Calculated properties

crystal; symmetry; case; theory; result; measured
CuAu-ordered InGaP2; P-4m2; -0.5% uniaxial strain along [001]; TASK; calculated band gap 2.1 eV; InGaP2 (phase not stated): band gap = 1.83 eV (p-type)
AgBiSBr2; Cmcm; -; DFT-PBEsol; elastic Debye temperature 183.4 K; -